When SbBP2 [P3m1] is calculated with PET-OMat-S (machine-learned potential), the cell volume (Z = 1) is 76.05 Å³.

When WC-type tantalum nitride is calculated with PET-MAD-S 1.6 (machine-learned potential), the cell volume V is 21.47 Å³, the number of formula units Z is 1 and the volume per atom is 10.73 Å³.

We ran r2SCAN+rVV10 on MoNi2ZnP3 [P21/m] and found that its unit cell volume is 191.7 Å³, its number of formula units Z is 2 and its volume per atom is 13.69 Å³.

When BaAlGaB2O7 [R3] is calculated with DFT-r2SCAN, the unit cell volume (hexagonal axes, Z = 3) is 548.7 Å³.

When B33 HfNi [Cmcm] is calculated with DFT-r2SCAN, the cell volume V is 127.8 Å³ and the number of atoms in the cell is 8.

When Ru2Pt [P-6m2] is calculated with DFT-PBEsol, the volume of the unit cell is 83.50 Å³ and the number of atoms in the cell is 6.

We ran DFT-r2SCAN on La4Pt2Cu5Ag [Fmm2] and found that its cell volume V is 1043 Å³, its number of atoms in the cell is 48 and its volume per atom is 21.73 Å³.

When CZTSe [I-42m] is calculated with PET-OMAD-S+D3(BJ) (machine-learned potential), the volume of the unit cell (16 atoms) is 349.7 Å³ and the volume per atom is 21.86 Å³.

We ran DFT-PBE on ScV2B6 [P6/mmm] and found that its cell volume is 76.32 Å³ and its number of atoms in the cell is 9.

When Sn5C4O [R-3m] is calculated with SOGGA, the unit cell volume (hexagonal axes, 30 atoms) is 409.4 Å³.

We ran SCAN on Hg2SO4 [P2/c] and found that its unit-cell volume is 233.4 Å³, its number of atoms in the cell is 14 and its volume per atom is 16.67 Å³.

When zinc selenide is calculated with PBEsol, at 300 K with vibrations, on the crystal relaxed again in that, the unit cell volume is 180.2 Å³, the number of atoms in the cell is 8 and the volume per atom is 22.53 Å³.

When FeB-type hafnium monosilicide is calculated with optB88-vdW, the volume of the conventional unit cell is 137.5 Å³, the number of formula units Z is 4 and the volume per atom is 17.18 Å³.

When HgCd2S2Se [Imm2] is calculated with DFT-PBEsol, the unit-cell volume (Z = 2) is 313.6 Å³.

We ran DFT-PBEsol on In2GaPAs2 [P3m1] and found that its unit cell volume is 152.7 Å³, its number of formula units Z is 1 and its volume per atom is 25.45 Å³.

When Zr3TaN2 [Cmcm] is calculated with SevenNet-0 (machine-learned potential), the cell volume is 374.8 Å³, the number of atoms in the cell is 24 and the volume per atom is 15.62 Å³.

We ran DFT-PBEsol on LaPdCo4 [Cmmm] and found that its unit cell volume (Z = 2) is 177.3 Å³.

When C4H6N4O3S2 [P-1] is calculated with rVV10, the unit cell volume (Z = 2) is 402.0 Å³ and the volume per atom is 10.58 Å³.

We ran SevenNet-l3i5 (machine-learned potential) on Mo4S7Se [R3m] and found that its cell volume (hexagonal axes, 36 atoms) is 681.2 Å³ and its volume per atom is 18.92 Å³.

When SnSbAsO6 [P312] is calculated with DFT-PBEsol, the conventional cell volume is 120.1 Å³ and the number of formula units Z is 1.

We ran DFT-PBE on NaLiS [F-43m] and found that its unit-cell volume is 239.9 Å³, its number of atoms in the cell is 12 and its volume per atom is 19.99 Å³.

When La2Ni4PdSb3 [P-4m2] is calculated with DFT-r2SCAN, the unit-cell volume is 194.2 Å³ and the number of atoms in the cell is 10.

When La2IrRh2Hg [C2/m] is calculated with DFT-PBEsol, the unit-cell volume is 234.3 Å³ and the number of atoms in the cell is 12.

When Ba3AgGa2 [Cmmm] is calculated with DFT-r2SCAN, the volume of the unit cell (Z = 2) is 406.6 Å³ and the volume per atom is 33.88 Å³.

We ran DFT-r2SCAN on Co21Ge2B6 [Fm-3m] and found that its volume of the unit cell (116 atoms) is 1119 Å³.

We ran DFT-r2SCAN on Cr2Co5Ni4 [C2/m] and found that its volume of the unit cell (Z = 2) is 244.6 Å³.

When TlCdAsTe3 [P3m1] is calculated with DFT-r2SCAN, the unit cell volume (6 atoms) is 196.7 Å³.

When ordered In0.5Ga0.125Al0.375Sb [P-4m2] is calculated with DFT-r2SCAN, the conventional cell volume is 513.7 Å³ and the number of atoms in the cell is 16.

We ran DFT-r2SCAN on SrAg2P [I-4m2] and found that its unit-cell volume is 191.5 Å³, its number of formula units Z is 2 and its volume per atom is 23.94 Å³.

When 1T-phase tungsten diselenide is calculated with vdW-DF-C09, the cell volume (Z = 1) is 60.86 Å³.

We ran rev-vdW-DF2 on SbB3N4 [Cm] and found that its unit cell volume (16 atoms) is 184.3 Å³ and its volume per atom is 11.52 Å³.

When ScAlO3 [C2/m] is calculated with DFT-PBE, the volume of the conventional unit cell is 213.4 Å³, the number of formula units Z is 4 and the volume per atom is 10.67 Å³.